Calculated properties

Ca3Fe3SbSi2O14 in No. 150
functional: r2SCAN+rVV10
nuclear quadrupole coupling constant (NQCC) of ¹²¹Sb: 1.61 mm/s